formula	symmetry	system	experiment	functional	result
Ti4ScS8	R-3m, rhombohedral	-	-	r2SCAN, quasi-harmonic to first order, at constant pressure, with the electrons' part, if any	heat capacity at constant pressure at 300 K by r2SCAN 299 J/(mol K)
Al3Ba3N5	P-1, triclinic	-	-	r2SCAN, harmonic	ratio of the lowest phonon gap's upper edge to its lower (1 if there is no gap) by r2SCAN 1; zero-point energy by r2SCAN 64.8 meV per atom; vibrational entropy at 298 K by r2SCAN 236 J/(mol K)
HfIrPtZn	F-43m	-	-	r2SCAN	energy above hull 87 meV/atom; cohesive energy 5.97 eV/atom; states at Fermi level 0.51 per eV per atom; unenhanced Sommerfeld coefficient 4.84 mJ/(mol K²); density 16.5 g/cm³; formation energy with spin-orbit coupling -0.794 eV/atom
Al3IrY3Si2	P-62m, hexagonal	-	-	r2SCAN	energy above hull 0.0 meV/atom; cohesive energy 5.33 eV/atom; states at Fermi level 0.24 per eV per atom; unenhanced Sommerfeld coefficient 5.13 mJ/(mol K²); density 5.69 g/cm³; formation energy with spin-orbit coupling -0.930 eV/atom
Ga2CuNb	P4/mmm, tetragonal	-	-	r2SCAN	vibrational entropy (50 K) 9.6 J/(mol K); vibrational entropy (100 K) 40.4 J/(mol K); vibrational entropy (200 K) 94.4 J/(mol K); vibrational entropy (298 K) 130.8 J/(mol K); vibrational entropy (600 K) 198.4 J/(mol K); vibrational entropy (1000 K) 248.8 J/(mol K)
Ni4Ag3SrO12	Im-3, cubic	-	-	r2SCAN+U	energy above hull 54 meV/atom; states at Fermi level 0.24 per eV per atom; unenhanced Sommerfeld coefficient 11.2 mJ/(mol K²); density 6.85 g/cm³
SrMoSiO5	C2/c	-	-	r2SCAN+U	vibrational entropy (50 K) 9.6 J/(mol K); vibrational entropy (100 K) 35.2 J/(mol K); vibrational entropy (200 K) 93.6 J/(mol K); vibrational entropy (298 K) 144.8 J/(mol K); vibrational entropy (600 K) 260.0 J/(mol K); vibrational entropy (1000 K) 355.2 J/(mol K)
Rh2CrO6	P42/mnm, tetragonal	-	-	r2SCAN	energy above hull 0.0 meV/atom; cohesive energy 4.86 eV/atom; states at Fermi level 0.24 per eV per atom; unenhanced Sommerfeld coefficient 5.04 mJ/(mol K²); density 6.48 g/cm³
La3Ga	P63/mmc	-	-	r2SCAN	energy above hull 31 meV/atom; cohesive energy 4.01 eV/atom; states at Fermi level 1.13 per eV per atom; unenhanced Sommerfeld coefficient 10.64 mJ/(mol K²); density 6.72 g/cm³
CrNb3C4	Pm-3m, cubic	-2% biaxial strain parallel to (001)	-	PBEsol+DMFT	electronic heat capacity coefficient γ 27.680 mJ/(mol K²)
Sr2Ag6Al3	R-3c	-	-	r2SCAN	energy above hull 0.0 meV/atom; cohesive energy 3.16 eV/atom; states at Fermi level 0.34 per eV per atom; unenhanced Sommerfeld coefficient 8.7 mJ/(mol K²); density 6.44 g/cm³
UAu2In	Fm-3m	-	Sommerfeld coefficient = 60 mJ/(mol K²) (MnCu2Al type, low-temperature C/T, lowest T or extrapolated to 0 K)	r2SCAN	energy above hull 0.0 meV/atom; cohesive energy 4.15 eV/atom; states at Fermi level 0.58 per eV per atom; unenhanced Sommerfeld coefficient 5.44 mJ/(mol K²); density 14.13 g/cm³; formation energy with spin-orbit coupling -0.474 eV/atom